Computed values

DFT (LDA) predicts that Ba<sub>2</sub>SO<sub>5</sub> (C2) has a unit-cell volume of 274.3 Å³ and a number of atoms in the cell of 16.

PET-OMAD-S (machine-learned potential) gives TiTa5C6 (P-3m1) a unit-cell volume (12 atoms) of 129.3 Å³.

DFT-r2SCAN gives the barium thulium zinc oxide BaTm<sub>2</sub>ZnO<sub>5</sub> (Pnma) a unit-cell volume of 478.1 Å³ and a number of formula units Z of 4.

MACE-MPA-0 (machine-learned potential) predicts that Cs<sub>2</sub>Mg<sub>2</sub>BrCl<sub>2</sub>I<sub>3</sub> (Pm) has a unit-cell volume (10 atoms) of 380.3 Å³ and a volume per atom of 38.03 Å³.

DFT-PBE gives hexagonal GeO<sub>2</sub> a unit-cell volume (Z = 3) of 129.3 Å³.

vdW-DF3-opt1 gives intermetallic YZnGa<sub>3</sub> (I4mm) a unit-cell volume of 181.6 Å³ and a number of formula units Z of 2.

MACE-MPA-0 (machine-learned potential) predicts that intermetallic Zr<sub>8</sub>Zn<sub>4</sub>In<sub>3</sub>Ga (Immm) has a unit-cell volume of 638.7 Å³ and a number of atoms in the cell of 32.

DFT-PBE predicts that InSi<sub>2</sub>N (P6<sub>3</sub>/mmc) has a unit-cell volume of 121.2 Å³ and a number of atoms in the cell of 8.

r2SCAN+rVV10 gives wurtzite BeO (P6<sub>3</sub>mc) a unit-cell volume (4 atoms) of 27.28 Å³.

r2SCAN+U gives Cu2TiO5 (Cmcm) a unit-cell volume of 347.5 Å³ and a number of atoms in the cell of 32.

DFT-r2SCAN gives intermetallic VCo (P2<sub>1</sub>/m) a unit-cell volume of 45.92 Å³, a number of atoms in the cell of 4 and a volume per atom of 11.48 Å³.

DFT-PBE gives tetragonal perovskite PbTiO<sub>3</sub> a unit-cell volume of 70.26 Å³, a number of formula units Z of 1 and a volume per atom of 14.05 Å³.

PET-OMat-S (machine-learned potential) predicts that Ba2In2MnO6 (I4/mmm) has a unit-cell volume (Z = 2) of 358.7 Å³.

DFT-r2SCAN predicts that the sodium lithium manganese arsenide NaLiMn<sub>2</sub>As<sub>2</sub> (P4/nmm) has a unit-cell volume of 227.8 Å³ and a number of formula units Z of 2.

r2SCAN+U gives the calcium magnesium oxide Ca<sub>7</sub>Mg<sub>3</sub>O<sub>10</sub> (P1) a unit-cell volume (Z = 1) of 251.4 Å³.

PET-OMAD-S (machine-learned potential) gives Hf2AgCu (P4/mmm) a unit-cell volume (4 atoms) of 69.94 Å³.

r2SCAN+rVV10 predicts that Zn2S3 (Pmn21) has a unit-cell volume of 804.4 Å³, a number of formula units Z of 8 and a volume per atom of 20.11 Å³.

DFT-r2SCAN predicts that the titanium sulfide Ti<sub>5</sub>S<sub>4</sub> (I4/m) has a unit-cell volume (Z = 2) of 296.1 Å³.

PET-MAD-S 1.6 (machine-learned potential) predicts that intermetallic Zr<sub>6</sub>Ti<sub>4</sub>MgAg (I4/mmm) (remark: doubtful: it relaxed to a cell whose proportions differ from the given one's by over 8%) has a unit-cell volume of 496.8 Å³ and a number of formula units Z of 2.

DFT-PBE gives the tin zinc sulfide SnZn<sub>3</sub>S<sub>4</sub> (P4/mmm) a unit-cell volume (8 atoms) of 150.3 Å³ and a volume per atom of 18.78 Å³.

rVV10 predicts that Hf<sub>3</sub>Se<sub>5</sub>Te (R3) has a unit-cell volume (hexagonal axes) of 727.0 Å³, a number of atoms in the cell of 27 and a volume per atom of 26.93 Å³.

DFT-r2SCAN gives YGa2N3 (P21/m) a unit-cell volume (12 atoms) of 156.0 Å³.

r2SCAN+rVV10 gives C<sub>14</sub>H<sub>13</sub>BrCl<sub>2</sub>N<sub>2</sub>O<sub>2</sub>PtS (P-1) a unit-cell volume (72 atoms) of 851.0 Å³.

r2SCAN-L gives CdGa<sub>2</sub>SiAs<sub>4</sub> (I-42m) a unit-cell volume of 378.0 Å³, a number of formula units Z of 2 and a volume per atom of 23.62 Å³.

DFT-PBEsol predicts that CaAlGaTe4 (Ama2) has a unit-cell volume (28 atoms) of 848.4 Å³.

DFT (LDA) predicts that the titanium silicide TiSi (Fm-3m) has a unit-cell volume of 124.6 Å³ and a number of atoms in the cell of 8.

DFT-r2SCAN gives perovskite YGaO<sub>3</sub> (Pnma) a unit-cell volume of 219.6 Å³, a number of formula units Z of 4 and a volume per atom of 10.98 Å³.

r2SCAN+D3(BJ)-ATM predicts that C<sub>8</sub>H<sub>10</sub>S<sub>4</sub> (P2<sub>1</sub>) has a unit-cell volume (Z = 2) of 504.4 Å³ and a volume per atom of 11.46 Å³.

rVV10 gives P<sub>2</sub>S<sub>5</sub> (C2) a unit-cell volume of 325.6 Å³, a number of formula units Z of 2 and a volume per atom of 23.26 Å³.

DFT-r2SCAN gives Cs<sub>2</sub>Cu<sub>2</sub>Cd<sub>2</sub>SeS<sub>3</sub> (Cm) a unit-cell volume (20 atoms) of 560.3 Å³.

DFT-r2SCAN predicts that the titanium manganese copper oxide Ti<sub>7</sub>Mn<sub>2</sub>Cu<sub>3</sub>O<sub>2</sub> (Imma) has a unit-cell volume (56 atoms) of 730.2 Å³.

DFT-r2SCAN gives U4BeSi3 (I4/mcm) a unit-cell volume of 605.1 Å³, a number of atoms in the cell of 32 and a volume per atom of 18.91 Å³.